Simulation summary

crystal; symmetry; functional; remark; result
BaHfSn2O7; Imma, #74; r²SCAN; -; "unit cell volume 587.6 Å³; number of formula units Z 4"
tetragonal HfO2; -; PET-OMat-S (machine-learned potential); -; "unit cell volume 67.50 Å³; number of formula units Z 2"
Hf3Pt3Zn2; P6_3/mcm, #193; r²SCAN; -; "unit cell volume 279.2 Å³; number of formula units Z 2; volume per atom 17.45 Å³"
In2TeSe2; Cc; r²SCAN+rVV10; -; unit cell volume (20 atoms) 629.0 Å³
Mg4VO5; R-3m, #166; r²SCAN+U; -; "unit cell volume (hexagonal axes) 283.2 Å³; number of formula units Z 3"
Ti2GaO; P6_3/mmc, #194; HSE; -; "unit-cell volume 100.6 Å³; number of atoms in the cell 8"
beta-AuSe; C2/m; r²SCAN+rVV10; -; "unit cell volume 183.3 Å³; number of atoms in the cell 8"
IrHgIn2; P4_2/mnm, #136; r²SCAN+rVV10; -; cell volume V (Z = 4) 354.4 Å³
CaAg10Al2; C2/m; r²SCAN; -; "volume of the unit cell 476.1 Å³; number of formula units Z 2"
La12TaSb3O28; C2/m; r²SCANh; -; "volume of the conventional unit cell 1315 Å³; number of atoms in the cell 88"
UAs; R-3m, #166; GGA-PBE; -; "volume of the conventional unit cell (hexagonal axes) 144.4 Å³; number of formula units Z 3"
Zr2TaTiSi8; Cm; MACE-MPA-0 (machine-learned potential); -; volume of the unit cell (24 atoms) 374.9 Å³
La2RuCuC; P4/mmm, #123; r²SCAN+rVV10; -; "unit cell volume 107.3 Å³; number of formula units Z 1"
B20 RuSi; -; HSE; -; "unit cell volume 102.7 Å³; number of formula units Z 4"
alpha-GaPO4; P3_121, #152; PET-OMAD-S (machine-learned potential); -; "cell volume V (Z = 3) 233.9 Å³; volume per atom 12.99 Å³"
anatase-type ZrO2; -; MS1; -; "conventional cell volume 173.4 Å³; number of formula units Z 4; volume per atom 14.45 Å³"
GeSi7; P3m1, #156; GFN1-xTB (tight binding); -; cell volume (8 atoms) 178.2 Å³
MnB2; P6/mmm, #191; r²SCAN; "not the ground state; doubtful"; conventional cell volume (Z = 1) 23.98 Å³
VW3CN3; P3m1, #156; GGA-PBEsol; -; "conventional cell volume 78.27 Å³; number of atoms in the cell 8; volume per atom 9.784 Å³"
SrGeO3; R32, #155; r²SCAN; -; cell volume V (hexagonal axes, 30 atoms) 380.4 Å³
Rb3Pa2PuO9; P-3m1, #164; r²SCAN; -; "cell volume 247.0 Å³; number of formula units Z 1"
LaFeSiN; P4/nmm; r²SCAN; -; unit-cell volume (8 atoms) 124.5 Å³
B2 IrAl; -; optB86b-vdW; -; "unit cell volume 27.08 Å³; number of formula units Z 1"
TaTiC; P31m; SevenNet-0 (machine-learned potential); -; "cell volume 121.5 Å³; number of atoms in the cell 9"
HfPdCuIn; F-43m; DFT-LDA; -; "volume of the conventional unit cell 255.8 Å³; number of formula units Z 4"
LaScAl2O6; R32, #155; PET-OMat-S (machine-learned potential); -; "cell volume V (hexagonal axes) 315.5 Å³; number of atoms in the cell 30; volume per atom 10.52 Å³"
B6P3NSb2; P3m1, #156; r²SCAN; -; "unit cell volume 155.0 Å³; number of atoms in the cell 12"
cadmoselite (CdSe); -; r²SCAN; -; unit cell volume (4 atoms) 115.5 Å³
HfSSe; P2/m, #10; optB88-vdW; -; "volume of the conventional unit cell 142.2 Å³; number of formula units Z 2"
V2CrRh5; Pbam, #55; r²SCAN; -; "cell volume (16 atoms) 215.7 Å³; volume per atom 13.48 Å³"
HfNb7B8S8; P3m1, #156; r²SCAN; -; "volume of the unit cell 354.0 Å³; number of atoms in the cell 24"
SrRhPdSnSb; P4/nmm; r²SCAN; -; "unit-cell volume 224.9 Å³; number of atoms in the cell 10; volume per atom 22.49 Å³"